Computed values

compound & space group & theory & result \\
\hline
VCo$_2$Zn & Fm$\bar{3}$m, No. 225 & DFT (r2SCAN) & conventional cell volume 183.7 Å³; number of atoms in the cell 16 \\
WReS2Te2 & Pm & PBE+D3(BJ) & conventional cell volume 126.0 Å³; number of atoms in the cell 6; volume per atom 20.99 Å³ \\
Ga$_4$Se$_3$STe$_2$ & Cm, No. 8 & DFT (r2SCAN) & conventional cell volume 566.1 Å³; number of formula units Z 2 \\
PdZn$_2$ & Fm$\bar{3}$m, No. 225 & DFT-LDA & conventional cell volume 192.9 Å³; number of atoms in the cell 12 \\
Sr$_2$MgIn$_3$ & Cm, No. 8 & DFT (PBEsol) & conventional cell volume (Z = 2) 348.9 Å³ \\
Ga$_5$Al$_7$ & C2/m, No. 12 & MACE-MPA-0 (machine-learned potential) & conventional cell volume 412.8 Å³; number of formula units Z 2 \\
CuZn$_3$ & R$\bar{3}$m, No. 166 & DFT (r2SCAN) & conventional cell volume (hexagonal axes) 159.5 Å³; number of atoms in the cell 12 \\
niobium monophosphide & I4$_1$md, No. 109 & PET-MAD-S 1.6 (machine-learned potential) & conventional cell volume 127.9 Å³; number of atoms in the cell 8; volume per atom 15.98 Å³ \\
Pt$_3$Ni$_3$GeSi$_2$ & P$\bar{6}$, No. 174 & DFT (PBE) & conventional cell volume (Z = 1) 119.6 Å³; volume per atom 13.29 Å³ \\
SnGe$_6$Pb & R3m, No. 160 & hybrid DFT (HSE06) & conventional cell volume (hexagonal axes, 24 atoms) 635.9 Å³; volume per atom 26.50 Å³ \\
ScTi$_3$N$_4$ & Cmmm, No. 65 & DFT (r2SCAN) & conventional cell volume 158.1 Å³; number of formula units Z 2 \\
AgCuPdSn & R3m, No. 160 & r²SCAN+rVV10 & conventional cell volume (hexagonal axes, Z = 6) 385.1 Å³ \\
Si$_3$Sb$_4$ & I$\bar{4}$3d, No. 220 & DFT (PBE) & conventional cell volume (Z = 4) 766.8 Å³; volume per atom 27.39 Å³ \\
titanium monoarsenide & P6$_3$/mmc, No. 194 & DFT (PBEsol) & conventional cell volume 134.1 Å³; number of formula units Z 4; volume per atom 16.77 Å³ \\
GaAl5P6 & Cm & PET-OMAD-S (machine-learned potential) & conventional cell volume 490.1 Å³; number of formula units Z 2 \\
MgTiN$_2$ & I4$_1$/amd, No. 141 & DFT (r2SCAN) & conventional cell volume (16 atoms) 155.0 Å³ \\
CsRb$_3$Ca$_4$As$_2$Sb$_2$ & I4mm, No. 107 & DFT (r2SCAN) & conventional cell volume 928.1 Å³; number of formula units Z 2; volume per atom 38.67 Å³ \\
BaLaSn2Ge2 & P-3m1 & PET-OMat-S (machine-learned potential) & conventional cell volume (6 atoms) 182.3 Å³ \\
CuSe & Pmmn & rVV10 & conventional cell volume 76.38 Å³; number of atoms in the cell 4; volume per atom 19.10 Å³ \\
zinc-blende gallium(III) antimonide & - & rev-vdW-DF2 & conventional cell volume (8 atoms) 235.5 Å³ \\
BeZn$_3$S$_4$ & I$\bar{4}$2m, No. 121 & PET-OMat-S (machine-learned potential) & conventional cell volume 297.7 Å³; number of formula units Z 2 \\
Ce$_2$O$_2$S & P$\bar{3}$m1, No. 164 & SevenNet-0 (machine-learned potential) & conventional cell volume (5 atoms) 91.41 Å³ \\
ordered Ba$_{0.5}$Ca$_{0.5}$AgSn & C2, No. 5 & BEEF-vdW & conventional cell volume (12 atoms) 346.4 Å³ \\
Ti$_4$Al$_2$N & P$\bar{3}$m1, No. 164 & SCAN & conventional cell volume 103.3 Å³; number of atoms in the cell 7 \\
CaPd$_2$PGe & I4mm, No. 107 & r²SCAN-L & conventional cell volume (10 atoms) 179.1 Å³ \\
Mo$_2$VN & P6$_3$/mmc, No. 194 & SevenNet-0 (machine-learned potential) & conventional cell volume (8 atoms) 99.78 Å³ \\
GeAs4O12 & Pbcn & HSEsol & conventional cell volume (68 atoms) 1069 Å³; volume per atom 15.72 Å³ \\
Ta3Mo & Fm-3m & PET-OMAD-S (machine-learned potential) & conventional cell volume 271.0 Å³; number of formula units Z 4 \\
PbSnSSe & C2 & PET-OMAD-S (machine-learned potential) & conventional cell volume (32 atoms) 835.8 Å³ \\
tetragonal ferrous telluride & - & revTPSS & conventional cell volume 85.00 Å³; number of formula units Z 2 \\
ordered K$_{0.75}$Na$_{0.25}$Ge$_{0.5}$Si$_{0.5}$ & Pnma, No. 62 & DFT (r2SCAN) & conventional cell volume (32 atoms) 1009 Å³ \\
rhombohedral barium metatitanate & - & WC & conventional cell volume (hexagonal axes) 192.2 Å³; number of atoms in the cell 15 \\